Ba4PtAu (space group C2/c) by r2SCAN+rVV10 => ω_p 2.30 eV, Fermi velocity v_F (rms) 3.62 ×10⁵ m/s, product of resistivity and mean free path 35.4 ×10⁻¹⁶ Ω m², smallest intraband plasma frequency 2.12 eV, maximum plasma frequency 2.44 eV, product of resistivity and electron mean free path along the most favourable axis 31.3 ×10⁻¹⁶ Ω m²
ZrVF6 (space group Fm-3m, #225), V 2p core-level photoemission, reference: vanadium, in space group 229 by r²SCAN => core-level binding energy shift due to initial-state effects -1.30 eV
InGa2AlSb4 (space group P-42m, #111) by HSE => calculated lowest direct band-gap energy E_dir 0.768 eV
Nb14AlSn (space group P4/mmm, #123) by r²SCAN => ω_p 4.49 eV, Fermi velocity v_F (rms) 3.80 ×10⁵ m/s, product of resistivity and mean free path 9.80 ×10⁻¹⁶ Ω m², smallest intraband plasma frequency 4.38 eV, maximum plasma frequency 4.71 eV, product of resistivity and electron mean free path along the most favourable axis 9.14 ×10⁻¹⁶ Ω m²
TlMnSeF2 (space group P4/mmm, #123) by r²SCAN => real permittivity ε′ at 633 nm 1.7, optical dielectric constant (imaginary part, 633 nm) 5.2
MnV2S4 (space group C2/m, #12) by r²SCAN => E_above_hull 1 meV atom⁻¹, cohesive energy per atom 4.69 eV atom⁻¹, theoretical density 3.90 g cm⁻³
Sc5Mo (space group Cm, #8) by r²SCAN => principal EFG component V_zz at the Mo site 6.10 ×10²¹ V/m², EFG asymmetry parameter η at the Mo site 0.43, size of the Mo NMR quadrupolar coupling C_Q 3.25 MHz, highest nuclear quadrupole resonance frequency of molybdenum 0.941 MHz
Ga6As3P2Sb (space group Cm), +3% uniaxial strain along [001] by HSE => calculated band-gap energy 0.61 eV
RbSrNpBr6 (space group P-31c) by r2SCAN+U => principal EFG component V_zz at the Rb site 0.182 ×10²¹ V/m², EFG asymmetry parameter η at the Rb site 0.00, size of the Rb NMR quadrupolar coupling C_Q 0.587 MHz, highest nuclear quadrupole resonance frequency of rubidium 0.293 MHz, principal EFG component V_zz at the Sr site 1.50 ×10²¹ V/m², EFG asymmetry parameter η at the Sr site 0.00
LiNbF6 (space group R-3, #148) by G₀W₀@r2SCAN => calculated G0W0 band gap 9.77 eV
Y5Bi3 (space group P63/mcm, #193) by r2SCAN+rVV10 => total spin mag. moment incl. SO coupling 1.33 μB per formula unit
Ca2BiMnO6 (space group P21/m, #11) by r2SCAN+U => elastic stiffness constant C44 80.5 GPa, elastic stiffness constant C55 54.5 GPa, elastic stiffness constant C66 63.6 GPa, elastic stiffness constant C15 28.9 GPa, elastic stiffness constant C25 -3.0 GPa, elastic stiffness constant C35 23.5 GPa